Computed values

crystal; space group; system; theory; result
ScOs3B4; Cmcm, orthorhombic; -; r2SCAN meta-GGA; "Sc 3d electron count per atom (filled states) 1.8; Sc 3d-band center vs. EF (occupied states) -3.17 eV; Os 5d electron count per atom (filled states) 6.8; Os 5d-band center vs. EF (occupied states) -4.04 eV; B 2p electron count per atom (filled states) 2.5; B 2p-band center vs. EF (occupied states) -5.14 eV"
BaNiCo3O8; R-3m, rhombohedral; -; r²SCAN+U; magnetization 0.066 T
Na2ZnSbH; P21/m; -; r2SCAN meta-GGA; effective mass of electrons 0.43 m0
MnVF4; Cmmm, orthorhombic; -; r²SCAN with spin–orbit coupling; "V orbital moment for magnetization along the c axis -0.026 μ_B; V orbital moment for magnetization along the a axis -0.028 μ_B"
TiW5Al2; P-4m2, tetragonal; -; r2SCAN meta-GGA; density of states within about 0.2 eV of the Fermi energy 0.427 states/eV per atom
PbGaO(BO3); Pnma, orthorhombic; at 600 K; r2SCAN meta-GGA; "force from third-order IFCs as % of that from second-order IFCs at classical thermal displacements 19; percentage share of four-phonon interactions in the scattering of heat-conducting phonons 12; tunnelling contribution as a percentage of thermal conductivity 25"
Mn5O8; C2/m, monoclinic; at 600 K; r²SCAN+U; "κph ∥ a 5.1 W/(m K); κ_lat (b axis) 7.2 W/(m K); κ_lat (c axis) 7.6 W/(m K)"
ZrNi4In(110) surface; F-43m, cubic; outermost layer a half layer of Ni, subsurface ZrNi2In; r2SCAN meta-GGA; WF 4.27 eV